First-principles data

Q: What does r2SCAN give for the (110) surface of monoclinic strontium chromate(VI) (spin-unpolarized)?
A: The surface energy per unit area is 0.4 J/m2.

Task: estimate the r2SCAN result for BeHoKF₆ in P2₁/m, No. 11.
Answer: single-crystal elastic constant C11 82.0 GPa, single-crystal elastic constant C12 49.2 GPa, single-crystal elastic constant C13 24.6 GPa, single-crystal elastic constant C22 130 GPa, single-crystal elastic constant C23 48.8 GPa and single-crystal elastic constant C33 75.5 GPa

Q: What does r2SCAN+rVV10 give for SiAsS in P-1, No. 2?
A: The energy above the convex hull is 67 meV per atom, the atomization energy per atom is 4.01 eV atom⁻¹ and the crystal density is 3.22 g/cm3.

Q: What does r2SCAN give for the (110) surface of HgCu₂SiSe₂S₂ in C2, No. 5?
A: The surface energy per unit area is 0.4 J/m2.

Task: estimate the r2SCAN+U result for Mn₃O₂F₆ in Pc, No. 7.
Answer: mean atomic volume 11 A^3/atom

Q: What does HSE06 give for a monovacancy (V(Ge)) in type-II clathrate germanium (8a (0.12, 0.12, 0.12)) (remark: In silicon so small a cell misses the pairing of the vacancy's bonds, so +1 comes out stable, which it isn't, and in r2SCAN the levels were 0.4 eV off)?
A: The (+/2+) charge transition level above the VBM is 0.54 eV, the (+/2+) charge transition level below the CBM is 0.88 eV, the (0/+) charge transition level above the VBM is 0.56 eV and the (0/+) charge transition level below the CBM is 0.86 eV.

Task: estimate the r2SCAN+rVV10 result for Rb₁₁O₅I in C2/m, No. 12.
Answer: energy above the convex hull 80 meV per atom, atomization energy per atom 2.58 eV atom⁻¹, crystal density 3.86 g/cm3 and spin-orbit-corrected formation energy per atom -1.122 eV atom⁻¹

Q: What does HSE06 give for ordered Cd₀.₂₅Mg₀.₇₅Se₀.₂₅Te₀.₇₅ in P3m1, No. 156?
A: The ΔHf is -1.0 eV atom⁻¹.

Task: estimate the r2SCAN+U result for NpU₃Rb₂O₁₂ in C2/m, No. 12.
Answer: magnetic polarization J 0.033 T

Task: estimate the r2SCAN result for Sn₄ZnPd₃Sr₂ in P-4m2, No. 115.
Answer: zz component of the Sr electric-field-gradient tensor in its principal axis system 2.27 ×10²¹ V/m², electric field gradient asymmetry η at the strontium nucleus 0.52, Sr NQCC (absolute value) 16.7 MHz, highest-frequency Sr NQR line 2.73 MHz, zz component of the Zn electric-field-gradient tensor in its principal axis system -1.11 ×10²¹ V/m² and electric field gradient asymmetry η at the zinc nucleus 0.00

Q: What does r2SCAN give for Pt₂Pd₅Fe₂ in C2/m, No. 12?
A: The single-crystal elastic constant C46 is -6.1 GPa.

Task: estimate the PET-MAD-S 1.6 (machine-learned potential) result for GaCuPdIr in F-43m, No. 216.
Answer: min. optical phonon freq. at Γ (imag. as negative) 147.3 cm^-1

Task: estimate the r2SCAN+rVV10 result for C₁₀H₄N₂S₄ in P2₁/c, No. 14.
Answer: sulfur 3p occupation number per atom 3.7 and sulfur 3p band centre (filled states only, valence band top at zero) -4.12 eV

Q: What does HSE06 give for Gd2Si2O7 in Pnma?
A: The calculated bandgap energy is 6.9 eV.

Task: estimate the r2SCAN result for ordered BaMg₁.₅Cd₀.₅ in P6₃/mmc, No. 194.
Answer: Mg–Mg nearest-neighbor distance 3.11 Å, minimum magnesium–cadmium bond distance d_min 3.13 Å and minimum barium–magnesium bond distance d_min 3.69 Å

Q: What does SG4 give for Ga₄Pd₃Ba in P4/mmm, No. 123?
A: The N(E) within ~0.4 eV of EF is 0.464 states/eV per atom.